DFT results

[r²SCAN] SrPbU2O8 in #166: distance to the next valence band = 0.66 eV
[r²SCAN+rVV10] MgSb2Se4 in #36: distance to the next valence band = 0.11 eV
[r²SCAN] Cs3SrPb2F9 in #164: distance to the next valence band = 1.93 eV
[r²SCAN] SbP4O12 in #2: distance to the next valence band = 0.27 eV